Task: estimate the DFT (LDA) result for Cd4HgSTe4 (Cm) (remark: doubtful: the gap is so narrow that the bands may be crossed or inverted).
Answer: calculated smallest valence-to-conduction band gap at the same k-point 0.052 eV

Q: What does r2SCAN+D3(BJ) give for InAlSe3 (Cmc2_1) (-1.5% biaxial strain in the (010) plane)?
A: The calculated smallest valence-to-conduction band gap at the same k-point is 1.826 eV.

Q: What does HISS give for palmierite-type Ba3Nb2O8 (R-3m)?
A: The calculated smallest valence-to-conduction band gap at the same k-point is 6.987 eV.

Q: What does hybrid DFT (HSE06) give for CaBa4Se3S2 (Cm) (on the lattice of CaPb4Se3S2)?
A: The calculated smallest valence-to-conduction band gap at the same k-point is 2.462 eV.

Task: estimate the r2SCAN+D3(BJ) result for C2H6Hg (P21/c) (at 1.5 GPa).
Answer: calculated smallest valence-to-conduction band gap at the same k-point 4.424 eV

Task: estimate the hybrid DFT (HSE06) result for Li3InAl2S6 (I-4).
Answer: calculated smallest valence-to-conduction band gap at the same k-point 4.261 eV

Q: What does HSE12s give for wolframite-type InVO4 (P2/c)?
A: The calculated smallest valence-to-conduction band gap at the same k-point is 3.388 eV.

Q: What does DFT (LDA) give for Al3Ga2Sb2As3 (Cm) (-1% biaxial strain in the (001) plane)?
A: The calculated smallest valence-to-conduction band gap at the same k-point is 0.859 eV.